Calculated properties

compound	space group	case	method	remark	result	measured
Ba$_2$MgV$_2$O$_8$ (barium magnesium vanadium oxide)	No. 166	-	DFT-PBEsol	-	calculated smallest direct gap 3.743 eV	-
SO$_2$ (sulfur dioxide)	No. 1	at 1 GPa	rVV10	-	calculated smallest direct gap 2.746 eV	-
Sn$_2$CdZnCu$_4$S$_8$	No. 5	+1% biaxial strain in the (001) plane	hybrid DFT (HSE06)	-	calculated smallest direct gap 1.346 eV; strain-induced change in total energy 1.480 meV per atom; average in-plane stress (σ$_{xx}$ + σ$_{yy}$)/2 (tensile > 0) 1.227 GPa	-
PtSiS	Pca21	(100) surface, 5.8 Å film	WC	doubtful	calculated smallest direct gap 1.847 eV	-
SnCdAg$_2$TeS$_2$Se	No. 8	-	hybrid DFT (HSE06)	-	calculated smallest direct gap 0.790 eV	-
Rb$_2$SBr$_6$	No. 225	-	DD-r2SCANH	-	calculated smallest direct gap 3.287 eV	-
Sn$_2$Pb$_2$Se$_2$TeS	No. 8	+1.6% uniaxial strain along [010]	hybrid DFT (HSE06)	-	calculated smallest direct gap 0.591 eV; strain-induced change in total energy 1.325 meV per atom; uniaxial stress (tension positive) 0.904 GPa	-
Ga$_2$In$_2$P$_3$As	No. 156	-	HSE03	-	calculated smallest direct gap 1.030 eV	-
Sc2Te3	Immm	-	hybrid DFT (HSE06)	-	calculated smallest direct gap 1.310 eV	-
In2O3	Cmc21	+3% biaxial strain in the (001) plane	HSEsol	-	calculated smallest direct gap 2.451 eV	unstrained In2O3 (Ia-3): band gap 2.6 eV
Sc2AlN3	C2/m	-	evGW@r2SCAN	-	calculated smallest direct gap 2.756 eV	-
ZnNa$_2$SiSe$_4$	No. 82	at 2 GPa	TASK	-	calculated smallest direct gap 4.388 eV	-